First-principles data

At the r2SCAN+rVV10 shifted to the HSE06 gap level, Rb2EuMgBi2 (P-4m2) shows a computed E_onset − E_g of 0.31 eV, an absorption threshold for vertical transitions at α = 10 μm⁻¹ of 1.37 eV, a direct absorption coefficient at 589 nm of 8.6 per μm and an ideal solar cell efficiency for a 0.5 μm thick absorber with direct absorption only of 26.0 %. According to DFT-r2SCAN, the (001) surface of AgRu(SO4)2 (C2/m) (remark: may be polar) has a surface energy γ of 0.70 J/m². At the r2SCAN+U+rVV10 level, Co(AsF3)2(AsF6)2 (P2_1/c) shows a hull distance of 0.0 meV/atom and a ρ of 3.77 g/cc. According to r2SCAN+rVV10, Ba8AgP5 (P1) has a ρ of 4.82 g/cc, a decomposition energy ΔE_d (compound minus competing phases) of -3 meV/atom and an energy of cohesion of 3.92 eV atom⁻¹. According to r2SCAN+rVV10, R-3c RhF3(10-14) on I4/mmm Ba2HfS4(001) has an ideal work of separation of 1.85 J/m², a shortest interatomic distance across the interface of 2.29 Å and a dipole potential step across the interface of 3.41 eV. According to DFT-r2SCAN, Ba2Pd2Zn (Immm) has a 450 nm reflectance of 39 %, a 550 nm reflectance of 46 %, a 633 nm reflectance of 46 % and a 650 nm reflectance of 47 %. According to r2SCAN+rVV10, Pu2Br3Cl (C2/m) has a Pu-site μ_spin magnitude (incl. SOC) of 5.24 μ_B and a net spin moment μ_S from a spin-orbit calculation of 11.73 μB per formula unit. At the DFT-r2SCAN level, V5W4Mn (P4/mmm) shows a formation energy from the elements of -0.09 eV atom⁻¹. According to r2SCAN+rVV10, CoCrS2 (P-4m2) has a formation energy from the elements of -0.61 eV atom⁻¹. According to DFT-HSE06, Ba5(AsO4)3S (P2_1/m) has a highest S on-site moment magnitude within atom-centered spheres of 0.77 μ_B. At the DFT-PBEsol level, Cu3PO4 (P-43m) shows a density of states within about 0.2 eV of the Fermi energy of 0.256 states/eV per atom. At the vdW-DF-cx level, BBr3 (P6_3/m) (pressure: 2 GPa) shows a lowest zone-center optical phonon frequency (negative if imaginary) of 50.42 cm⁻¹.